Computed values

With r2SCAN meta-GGA, we obtain for La2Pt3Si [Pmm2] a width of hyperbolic range of 0.00 eV and a mean interband ε2 from 800 to 2500 nm of 39.

With r2SCAN meta-GGA, we obtain for Rh2NiSe2 [Ibam] a width of hyperbolic range of 0.00 eV and a mean interband ε2 from 800 to 2500 nm of 43.

With r²SCAN+rVV10, we obtain for ScTe3 [Cmcm] a width of hyperbolic range of 1.35 eV and a mean interband ε2 from 800 to 2500 nm of 18.

With r2SCAN meta-GGA, we obtain for Pd2AuSb [P4/mmm] a width of hyperbolic range of 0.00 eV and a mean interband ε2 from 800 to 2500 nm of 35.

Calculations on Zn6Sr2Ba [P6/mmm] with r2SCAN meta-GGA yield a width of hyperbolic range of 0.00 eV and a mean interband ε2 from 800 to 2500 nm of 25.

Calculations on Ir3Zr2Sc [P-3m1] with r2SCAN meta-GGA yield a width of hyperbolic range of 0.00 eV and a mean interband ε2 from 800 to 2500 nm of 20.

Calculations on Ga2AgCa5 [I4/mcm] with r2SCAN meta-GGA yield a width of hyperbolic range of 0.00 eV and a mean interband ε2 from 800 to 2500 nm of 34.

Calculations on Bi6SnCa2 [C2/m] with r²SCAN+rVV10 yield a width of hyperbolic range of 0.00 eV and a mean interband ε2 from 800 to 2500 nm of 54.

With r2SCAN meta-GGA, we obtain for Sr2NiGa7 [P-4m2] a width of hyperbolic range of 0.00 eV and a mean interband ε2 from 800 to 2500 nm of 26.

Calculations on AlIr4Sc3 [Pmmm] with r2SCAN meta-GGA yield a width of hyperbolic range of 0.03 eV and a mean interband ε2 from 800 to 2500 nm of 57.

With r2SCAN meta-GGA, we obtain for SrAgTe2S4 [I-42m] a width of hyperbolic range of 0.00 eV and a mean interband ε2 from 800 to 2500 nm of 36.

With r2SCAN meta-GGA, we obtain for Cu10SrBa [Pmmm] a width of hyperbolic range of 0.00 eV and a mean interband ε2 from 800 to 2500 nm of 37.

With r2SCAN meta-GGA, we obtain for ZnAu4Mg5 [P4/mmm] a width of hyperbolic range of 0.00 eV and a mean interband ε2 from 800 to 2500 nm of 41.

With r2SCAN meta-GGA, we obtain for In2Zn2La [I4/mmm] a width of hyperbolic range of 0.00 eV and a mean interband ε2 from 800 to 2500 nm of 31.

With r2SCAN meta-GGA, we obtain for AlZr6P2 [P-62m] a width of hyperbolic range of 0.00 eV and a mean interband ε2 from 800 to 2500 nm of 34.

Calculations on Sn3Pt4La2Ge [P-4m2] with r2SCAN meta-GGA yield a width of hyperbolic range of 0.00 eV and a mean interband ε2 from 800 to 2500 nm of 33.

With r2SCAN meta-GGA, we obtain for InIrMg [Fddd] a width of hyperbolic range of 0.00 eV and a mean interband ε2 from 800 to 2500 nm of 30.

Calculations on ZnIrSc2 [P4/mmm] with r2SCAN meta-GGA yield a width of hyperbolic range of 0.00 eV and a mean interband ε2 from 800 to 2500 nm of 29.

Calculations on SnPd4Ba2Ge3 [P-4m2] with r2SCAN meta-GGA yield a width of hyperbolic range of 0.00 eV and a mean interband ε2 from 800 to 2500 nm of 37.

With r2SCAN meta-GGA, we obtain for AlAuLa2 [P21/m] a width of hyperbolic range of 0.00 eV and a mean interband ε2 from 800 to 2500 nm of 36.

Calculations on YAg6Zn6 [Immm] with r2SCAN meta-GGA yield a width of hyperbolic range of 0.00 eV and a mean interband ε2 from 800 to 2500 nm of 59.

With r2SCAN meta-GGA, we obtain for In3Au4Si [Pmm2] a width of hyperbolic range of 0.00 eV and a mean interband ε2 from 800 to 2500 nm of 69.

Calculations on AgRuSc2 [P4/mmm] with r2SCAN meta-GGA yield a width of hyperbolic range of 0.00 eV and a mean interband ε2 from 800 to 2500 nm of 25.

With r2SCAN meta-GGA, we obtain for Ga3ZnAg4Ca2 [P-4m2] a width of hyperbolic range of 0.00 eV and a mean interband ε2 from 800 to 2500 nm of 31.

Calculations on AgCu5Y6 [Cmmm] with r2SCAN meta-GGA yield a width of hyperbolic range of 0.00 eV and a mean interband ε2 from 800 to 2500 nm of 29.

Calculations on InPd4Sc5 [P4/mmm] with r2SCAN meta-GGA yield a width of hyperbolic range of 0.00 eV and a mean interband ε2 from 800 to 2500 nm of 18.

Calculations on Sn2Ga4In3 [P-1] with r2SCAN meta-GGA yield a width of hyperbolic range of 0.00 eV and a mean interband ε2 from 800 to 2500 nm of 92.

Calculations on Zn11AuSc [C2/m] with r2SCAN meta-GGA yield a width of hyperbolic range of 0.00 eV and a mean interband ε2 from 800 to 2500 nm of 45.

Calculations on Au3Pd2Y3 [P-62m] with r2SCAN meta-GGA yield a width of hyperbolic range of 0.00 eV and a mean interband ε2 from 800 to 2500 nm of 35.

With r2SCAN meta-GGA, we obtain for IrAg2Zn5 [I4/mmm] a width of hyperbolic range of 0.00 eV and a mean interband ε2 from 800 to 2500 nm of 35.

With r2SCAN meta-GGA, we obtain for Sc2CuSeS3 [R-3m] a width of hyperbolic range of 0.00 eV and a mean interband ε2 from 800 to 2500 nm of 7.7.

Calculations on Ba2Pd2In [Fdd2] with r2SCAN meta-GGA yield a width of hyperbolic range of 0.00 eV and a mean interband ε2 from 800 to 2500 nm of 32.